Calculated properties

| compound | space group | case | functional | remark | result |
|---|---|---|---|---|---|
| ruarsite (RuAsS) | - | - | DFT-r2SCAN | - | high-frequency dielectric constant ε_∞ 17.8; vibrational part of the static dielectric constant 6.98; refractive index n 4.22; optical anisotropy Δn 0.166; sub-bandgap reflectance 0.381; electronic polarisability 9.87 Å³ per formula unit |
| intermetallic Au2PdSn | I-4m2 | - | DFT-PBEsol | - | elastic constant C13 135.5 GPa; elastic constant C33 166.0 GPa; elastic constant C44 23.78 GPa; direction-averaged Drude plasma frequency 6.215 eV; basal-plane Drude plasma energy ħω_p 6.236 eV; Drude plasma energy ħω_p along the c axis 6.175 eV |
| 4H-SiC | P63mc | diffusion of Si-site Se via Si vacancies, singly positive, unpaired electrons: 1 | DFT-r2SCAN | - | migration energy in the (0 0 1) plane 6.00 eV; energy of the highest-lying transition state in which the impurity atom moves 5.65 eV |
| intermetallic In4GaSn5 | Cmmm | - | DFT-r2SCAN | - | nearest-neighbour Ga–Sn distance 3.05 angstrom; nearest-neighbour In–Sn distance 3.29 angstrom |
| LiPd4HgP (lithium palladium mercury phosphide) | P4/mmm | - | DFT-r2SCAN | - | V_zz at the Li nucleus -0.04 ×10²¹ V/m²; asymmetry parameter of the electric field gradient at Li 0.00; magnitude of the Li quadrupole coupling constant 0.043 MHz; position of the highest-frequency peak in the lithium NQR spectrum 0.021 MHz |
| Ag6W3O8(TeO3)4 | C2/c | F on O's site, site 8f at 0.08 0.12 0.95, in equilibrium with the phases into which the crystal would decompose | r2SCAN with HSE06 band edges | - | formation energy at the VBM for charge state +1 -0.99 eV; formation energy at the VBM for charge state 0 1.84 eV; formation energy at the VBM for charge state -1 4.14 eV |
| RbFeTe2 | C2/c | - | r2SCAN+rVV10 | - | V_zz at the Te nucleus -15.6 ×10²¹ V/m²; asymmetry parameter of the electric field gradient at Te 0.54 |
| Sc2Rh5P2 (scandium rhodium phosphide) | P4/mmm | - | r2SCAN+rVV10 | - | atomic volume 14.7 Å³ per atom |
| AlPO4 | P21 | - | DFT-r2SCAN | signs depend on the cell's orientation | r41 0.04 pm/V |
| Hf5ZrC4 (hafnium zirconium carbide) | C2/m | - | DFT-r2SCAN | - | single-crystal elastic constant C46 13.4 GPa |
| a-Sb30Te38Se32 | - | - | r2SCAN+rVV10 | a learned potential made the glass; this method failed its lab check; its conductivities tend to be low | thermal conductivity at 600 K from Allen-Feldman theory 0.158 W/(m·K) |
| Na2Zn(SO4)2·4H2O | P21/c | - | DFT-r2SCAN | - | ν of the strongest IR band 3510 cm⁻¹; highest infrared intensity among the vibrational modes 2190 km/mol; IR intensity summed over all modes 19488 km/mol; ω_LO,max 3540 cm⁻¹ |
| Sc2W3N6 (scandium tungsten nitride) | P63/mcm | - | DFT-r2SCAN | - | E_form -1.31 eV atom⁻¹ |
| CaZrGeO5 | P-1 | Ge on Zr's site, site 1a at 0 0 0, in the growth that favours it most | r2SCAN with HSE06 band edges | further charges may be stable | formation energy (E_F = E_g/2) 0.04 eV |
| CH3O4PZn | R-3 | - | r2SCAN+rVV10 | - | compression modulus 42 GPa |
| Hg4MgZnSeTe5 | Cm | - | DFT-PBEsol | - | E_form -0.32 eV atom⁻¹ |
| Cu52Zr48 metallic glass | - | - | DFT-r2SCAN | a learned potential made the glass | mass per unit volume 7.437 g/cc; mean number of nearest neighbours 12.047; mean bond distance 2.886 angstrom; ΔE_form -0.055 eV atom⁻¹ |
| Sc3PtGaAl2Ge2 | Amm2 | - | DFT-r2SCAN | - | wavelength at the reflectance minimum 420 nm; reflectance at the dip 47 % |
| K3Pb2US6 (potassium lead uranium sulfide) | C2/m | - | r2SCAN+rVV10 | - | E_form -1.36 eV atom⁻¹ |
| UO2(SeO3) | P21/m | - | r2SCAN+rVV10 shifted to the HSE06 gap | - | n (λ = 589 nm, E at 39° to c) 1.94; principal refractive index at 589 nm (42° from a) 1.99; refractive index along the b axis at 589 nm 2.00 |
| Na2Au3Ge (sodium gold germanide) | R-3m | - | DFT-r2SCAN | - | atomic volume 19.6 Å³ per atom |
| intermetallic Sc2FeCo2 | Immm | - | DFT-r2SCAN | - | shear elastic modulus 37.3 GPa; elastic modulus 101 GPa; negative ratio of transverse to axial strain 0.35; crystal density 5.66 g/cc; bulk modulus of elasticity 114 GPa; A^U 1.4 |
| Cu(001) on ZrN(001) (rock salt structure) | - | - | r2SCAN+rVV10 | - | interfacial cleavage energy 2.37 J/m^2; work of adhesion (limited to the metal's work of cohesion) 2.37 J/m^2; angle of contact 80.0 °; interfacial distance 2.34 angstrom |
| intermetallic V5Mo6Al | Cmmm | - | DFT-r2SCAN | - | average net Bader charge per V atom 0.53 e; average net Bader charge per Mo atom -0.55 e; average net Bader charge per Al atom 0.65 e |